Sc3Co2Ni (P4/mmm) by r²SCAN => plasma frequency 4.80 eV, rms Fermi velocity 6.19 ×10⁵ m/s, resistivity times mean free path 13.6 ×10⁻¹⁶ Ω m², lowest plasma frequency 4.46 eV, highest plasma frequency 4.96 eV, resistivity times mean free path along best axis 12.5 ×10⁻¹⁶ Ω m²
rhombohedral La3ScAl8 (R3m) by r²SCAN => plasma frequency 2.78 eV, rms Fermi velocity 2.87 ×10⁵ m/s, resistivity times mean free path 20.8 ×10⁻¹⁶ Ω m², lowest plasma frequency 2.63 eV, highest plasma frequency 2.85 eV, resistivity times mean free path along best axis 19.9 ×10⁻¹⁶ Ω m²
tetragonal Fe2PtAu (P4/mmm) by r²SCAN => plasma frequency 6.49 eV, rms Fermi velocity 5.94 ×10⁵ m/s, resistivity times mean free path 8.96 ×10⁻¹⁶ Ω m², lowest plasma frequency 5.92 eV, highest plasma frequency 6.76 eV, resistivity times mean free path along best axis 7.68 ×10⁻¹⁶ Ω m²
tetragonal Y2MnPt3Ge4 (P-4m2) by r²SCAN => plasma frequency 3.06 eV, rms Fermi velocity 4.90 ×10⁵ m/s, resistivity times mean free path 26.9 ×10⁻¹⁶ Ω m², lowest plasma frequency 2.74 eV, highest plasma frequency 3.21 eV, resistivity times mean free path along best axis 25.3 ×10⁻¹⁶ Ω m²
tetragonal Mg4IrPt3 (P4/mmm) by r²SCAN => plasma frequency 5.30 eV, rms Fermi velocity 7.12 ×10⁵ m/s, resistivity times mean free path 14.4 ×10⁻¹⁶ Ω m², lowest plasma frequency 5.24 eV, highest plasma frequency 5.42 eV, resistivity times mean free path along best axis 12.9 ×10⁻¹⁶ Ω m²
FeCo2Ir (P4/mmm) by r²SCAN => plasma frequency 6.29 eV, rms Fermi velocity 5.34 ×10⁵ m/s, resistivity times mean free path 7.72 ×10⁻¹⁶ Ω m², lowest plasma frequency 5.96 eV, highest plasma frequency 6.45 eV, resistivity times mean free path along best axis 7.71 ×10⁻¹⁶ Ω m²
RhSn (P213) by r²SCAN => plasma frequency 1.88 eV, rms Fermi velocity 3.20 ×10⁵ m/s, resistivity times mean free path 46.8 ×10⁻¹⁶ Ω m²
Ni4IrPt4 (I4/mmm) by r²SCAN => plasma frequency 5.25 eV, rms Fermi velocity 3.95 ×10⁵ m/s, resistivity times mean free path 8.81 ×10⁻¹⁶ Ω m², lowest plasma frequency 5.16 eV, highest plasma frequency 5.30 eV, resistivity times mean free path along best axis 8.47 ×10⁻¹⁶ Ω m²